Computed values

crystal  symmetry  case  expt.  method  remark  result
hexachlorobenzene (C6Cl6)  -  -  -  HSE06+BSE  -  exciton binding energy (lowest direct state) 1.702 eV; n_BSE(589 nm) 1.915
RbAuC2  P4/mmm  (110) surface, 6.3 Å film  -  HSE06+BSE  -  exciton binding energy (lowest direct state) 1.658 eV; optical gap (lowest bright exciton) 2.206 eV
SnC2N2Se2  P-1  -  -  HSE06+BSE  -  exciton binding energy (lowest direct state) 0.426 eV; optical gap (lowest bright exciton) 2.504 eV
rhombohedral TiPbSc2O6  R3, No. 146  +3.6% biaxial strain parallel to (0001)  -  HSE06+BSE  -  exciton binding energy (lowest direct state) 0.590 eV; optical gap (lowest bright exciton) 3.245 eV; n_BSE(589 nm) 2.478
orthorhombic Zr2CaSrO6  Pmn2_1, No. 31  -  -  HSE06+BSE  -  exciton binding energy (lowest direct state) 0.681 eV; optical gap (lowest bright exciton) 4.957 eV; n_BSE(589 nm) 2.097
trigonal Mg2H2O3  P-3m1, No. 164  [11-20] axis strained by -3%, remaining dimensions unchanged  -  HSE06+BSE  -  exciton binding energy (lowest direct state) 0.624 eV; optical gap (lowest bright exciton) 5.342 eV; n_BSE(589 nm) 1.704
baddeleyite-type HfO2  -  -  HfO2 (monoclinic, P21/c): refractive index 1.88 (film, at 630 nm, sputtered 120 min, 410 nm thick, spectrophotometry)  HSE06+BSE  -  exciton binding energy (lowest direct state) 0.620 eV; optical gap (lowest bright exciton) 5.141 eV; n_BSE(589 nm) 2.143
trigonal LaSrNaBr6  P3, No. 143  -  -  G0W0+BSE  doubtful  exciton binding energy (lowest direct state) 0.962 eV; optical gap (lowest bright exciton) 5.750 eV; n_BSE(589 nm) 1.930
trigonal RbCs2Cl3  P-3m1, No. 164  -  -  HSE06+BSE  -  exciton binding energy (lowest direct state) 1.056 eV; optical gap (lowest bright exciton) 5.098 eV; n_BSE(589 nm) 1.700
orthorhombic TiZr2GeO8  C222, No. 21  -  -  G0W0+BSE  -  exciton binding energy (lowest direct state) 0.947 eV; optical gap (lowest bright exciton) 4.236 eV; n_BSE(589 nm) 2.187
rhombohedral PbB2ZrO6  R-3, No. 148  pressurized to 12 GPa  -  HSE06+BSE  -  exciton binding energy (lowest direct state) 0.531 eV; optical gap (lowest bright exciton) 4.750 eV; n_BSE(589 nm) 2.183
K2MgH3F  Immm  +1% biaxial strain in the (001) plane  -  HSE06+BSE  -  exciton binding energy (lowest direct state) 0.864 eV; optical gap (lowest bright exciton) 4.133 eV; n_BSE(589 nm) 1.876